Pd2CuSn in No. 123; HISS+SOC; unit cell volume (4 atoms): 61.21 Å³
rock-salt GaAs in Fm-3m; r2SCAN; unit cell volume: 151.5 Å³; number of formula units Z: 4
Al6B2N2As5P in No. 1; r2SCAN; unit cell volume: 270.8 Å³; number of atoms in the cell: 16
Pb2GeSe3 in No. 156; PBE; unit cell volume (Z = 2): 334.1 Å³
BaSrTi2O6 in Amm2; rigid-ion Morse (force field) (remark: doubtful); unit cell volume (20 atoms): 249.0 Å³; volume per atom: 12.45 Å³
Al2Ga2SiO8 in No. 12; MACE-MPA-0 (machine-learned potential); unit cell volume: 265.1 Å³; number of formula units Z: 2; volume per atom: 10.19 Å³
LiCoO2 (lithium cobaltate) in No. 12; r2SCAN; unit cell volume: 255.7 Å³; number of atoms in the cell: 32
Cu2Se (dicopper selenide) in No. 12; r2SCAN+rVV10; unit cell volume (Z = 4): 194.8 Å³; volume per atom: 16.23 Å³
GdWP in No. 189; r2SCAN; unit cell volume (Z = 3): 164.7 Å³
D022 TaNi3 in I4/mmm; r2SCAN; unit cell volume (Z = 2): 96.04 Å³
GdPdBi in F-43m; rVV10; unit cell volume (Z = 4): 318.6 Å³
PtNiGe2 in No. 11; MACE-MPA-0 (machine-learned potential); unit cell volume (Z = 2): 123.3 Å³
La2CoAlO6 in No. 14; r2SCAN+U; unit cell volume: 219.2 Å³; number of atoms in the cell: 20
Sb2O3 (diantimony trioxide) in No. 164; AM05; unit cell volume (5 atoms): 71.39 Å³
Ge2SeTe in No. 123; PBEsol; unit cell volume: 94.90 Å³; number of atoms in the cell: 4
VReBr2Cl4 in No. 5; r2SCAN+U+rVV10; unit cell volume (Z = 2): 392.8 Å³